Computed values

Mn2Co (Imma) was studied in r²SCAN, where its crystal density equals 7.46 g/cm³, its E$_{hull}$ (compound itself excluded from the hull) equals 117 meV/atom, its E$_{coh}$ per atom equals 3.84 eV/atom and its density of states at the Fermi level equals 0.40 per eV per atom. Cu$_2$TiSi (F$\bar{4}$3m, no. 216) was studied in r²SCAN, where its crystal density equals 6.513 g/cm³, its average nearest-neighbour interatomic distance equals 2.562 Å, its unit-cell edge length a equals 5.916 Å and its average nearest-neighbor distance at the 8-coordinate Si site equals 2.562 Å. Within r²SCAN+rVV10, a-Ge$_{0.06}$Sb$_{0.06}$Te$_{0.71}$Se$_{0.17}$ (remark: a learned potential made the glass) is found to have a mass per unit volume of 5.456 g/cm³, a Young's modulus E of 17.457 GPa, an average CN of 2.370, an average bond length d$_{avg}$ of 2.732 Å and a formation energy of 0.050 eV/atom. Within r²SCAN, Pb$_6$SiO$_8$ (F$\bar{4}$3m, no. 216) is found to have a crystal density of 7.70 g/cm³, an E$_{hull}$ (compound itself excluded from the hull) of 20 meV/atom and an E$_{coh}$ per atom of 4.56 eV/atom. Within r²SCAN, Au3TaSe2Te2 (Cmm2) is found to have a crystal density of 8.344 g/cm³, an average nearest-neighbour interatomic distance of 2.581 Å, a unit-cell edge length a of 8.554 Å, a lattice parameter b of 8.937 Å, a lattice parameter c of 6.170 Å and an average nearest-neighbor distance at the 6-coordinate Au site of 2.804 Å. Within r²SCAN, ZnNi$_3$ (I4/mmm, no. 139) is found to have a crystal density of 9.09 g/cm³, an E$_{hull}$ (compound itself excluded from the hull) of 20 meV/atom, an E$_{coh}$ per atom of 3.96 eV/atom and a density of states at the Fermi level of 0.78 per eV per atom. Within r²SCAN, TcZr$_{15}$O$_{32}$ (P1, no. 1) is found to have a crystal density of 5.81 g/cm³, an E$_{hull}$ (compound itself excluded from the hull) of 17 meV/atom and an E$_{coh}$ per atom of 7.40 eV/atom. GaGd$_3$O$_6$ (Cmc2$_1$, no. 36) was studied in r²SCAN, where its crystal density equals 7.64 g/cm³, its E$_{hull}$ (compound itself excluded from the hull) equals -8 meV/atom and its E$_{coh}$ per atom equals 6.53 eV/atom. CoAl3O6 (R-3) was studied in r²SCAN, where its crystal density equals 4.60 g/cm³, its E$_{hull}$ (compound itself excluded from the hull) equals 26 meV/atom and its E$_{coh}$ per atom equals 6.04 eV/atom. Within r²SCAN, Ca$_2$SrBa$_9$ (P4/mmm, no. 123) is found to have a crystal density of 3.12 g/cm³. Li2TiTeO6 (Pnn2) was studied in r²SCAN, where its crystal density equals 4.54 g/cm³, its E$_{hull}$ (compound itself excluded from the hull) equals -15 meV/atom and its E$_{coh}$ per atom equals 4.90 eV/atom. amorphous As41Se59 was studied in r²SCAN+rVV10 (remark: a learned potential made the glass), where its mass per unit volume equals 4.465 g/cm³, its Young's modulus E equals 15.428 GPa, its average CN equals 2.417, its average bond length d$_{avg}$ equals 2.428 Å and its formation energy equals -0.039 eV/atom. Within r²SCAN, monoclinic CuB3SeS3 (C2/m) is found to have a crystal density of 3.74 g/cm³, an E$_{hull}$ (compound itself excluded from the hull) of 99 meV/atom and an E$_{coh}$ per atom of 4.54 eV/atom. Within r²SCAN, Mn2Bi (Cmcm) is found to have a crystal density of 7.89 g/cm³, an E$_{hull}$ (compound itself excluded from the hull) of 135 meV/atom, an E$_{coh}$ per atom of 2.81 eV/atom and a density of states at the Fermi level of 0.43 per eV per atom. Within r²SCAN, Co–Ta–P metallic glass (70 at.% Co, 10 at.% Ta and 20 at.% P) (remark: a learned potential made the glass) is found to have a mass per unit volume of 9.473 g/cm³, an average CN of 11.935, an average bond length d$_{avg}$ of 2.524 Å and a formation energy of -0.166 eV/atom. Within r²SCAN+U, ReFeBa$_2$O$_6$ (I4/mmm, no. 139) is found to have a crystal density of 7.59 g/cm³.